{"formula": "intermetallic Er3Pt2Ga9", "sg": "No. 71", "xc": "DFT (r2SCAN)", "(ρλ)_max (worst transport axis) [×10⁻¹⁶ Ω m²]": 35.0}
{"formula": "Sr3CrSbO7", "sg": "No. 107", "xc": "r²SCAN+U", "per-atom electron population of the occupied Cr(3d) states": 4.1, "barycentre of the filled part of the Cr 3d band referenced to the valence band edge E_v [eV]": -2.45, "per-atom electron population of the occupied Sb(5s) states": 0.6, "barycentre of the filled part of the Sb 5s band referenced to the valence band edge E_v [eV]": -10.45, "per-atom electron population of the occupied Sb(5p) states": 1.0, "barycentre of the filled part of the Sb 5p band referenced to the valence band edge E_v [eV]": -7.25}
{"formula": "intermetallic MgGaSn", "sg": "No. 2", "xc": "DFT (r2SCAN)", "EFG V_zz (Mg) [×10²¹ V/m²]": 0.81, "asymmetry parameter of the electric field gradient at Mg": 0.98, "magnitude of e²qQ/h at the Mg site [MHz]": 3.91, "max. NQR freq. (Mg) [MHz]": 1.04, "EFG V_zz (Ga) [×10²¹ V/m²]": 2.91, "asymmetry parameter of the electric field gradient at Ga": 0.67}
{"formula": "Hf24.6Y12.3Al4.1O29.5N29.5 glass", "xc": "r²SCAN+rVV10", "remark": "a learned potential made the glass", "mass density (ρ) [g/cm^3]": 7.99}